Computed values

Q: What does r2SCAN give for orthorhombic Ir2Si (Pnma) (remark: without LO-TO splitting)?
A: The highest zone-center phonon frequency is 371 cm-1.

Q: What does GFN1-xTB (tight binding) give for Ga5PAs4 (I-4m2) (remark: without LO-TO splitting)?
A: The highest zone-center phonon frequency is 313 cm-1.

Q: What does PET-OMAD-S (machine-learned potential) give for orthorhombic WGe5C6 (C222) (at 12 gigapascals) (remark: without LO-TO splitting)?
A: The highest zone-center phonon frequency is 824 cm-1.

Q: What does PET-OMAD-S (machine-learned potential) give for tetragonal Al2GaN2As (I4mm) (remark: without LO-TO splitting)?
A: The highest zone-center phonon frequency is 649 cm-1.

Q: What does r2SCAN give for RbGa3(SeO3)2F6 (P63mc) (remark: without LO-TO splitting)?
A: The highest zone-center phonon frequency is 887 cm-1.

Q: What does r2SCAN give for hexagonal ThTlInF6 (P-6) ((0001) in-plane biaxial strain of -1.5%) (remark: without LO-TO splitting)?
A: The highest zone-center phonon frequency is 448 cm-1.

Task: estimate the AM05 result for rhombohedral BaBi2Al2O7 (R32) (remark: without LO-TO splitting).
Answer: highest zone-center phonon frequency 917 cm-1

Task: estimate the GFN1-xTB (tight binding) result for tetragonal In5PAs4 (I-4m2) ((001) in-plane biaxial strain of +1.2%) (remark: without LO-TO splitting).
Answer: highest zone-center phonon frequency 327 cm-1

Q: What does r2SCAN+U give for orthorhombic CaCrB3O7 (Cmme) (remark: without LO-TO splitting)?
A: The highest zone-center phonon frequency is 1208 cm-1.

Task: estimate the rVV10 result for solid hydrogen peroxide (HO) (P41212) (+2.4% (110) biaxial strain, out-of-plane dimension fixed) (remark: without LO-TO splitting).
Answer: highest zone-center phonon frequency 3213 cm-1

Q: What does PBEsol give for tetragonal K2TlTaSe4 (I-42m) ((001) in-plane biaxial strain of -2.4%) (remark: without LO-TO splitting)?
A: The highest zone-center phonon frequency is 271 cm-1.

Task: estimate the PET-MAD-S 1.6 (machine-learned potential) result for tetragonal Hf4Ru (I4/m) (remark: without LO-TO splitting).
Answer: highest zone-center phonon frequency 152 cm-1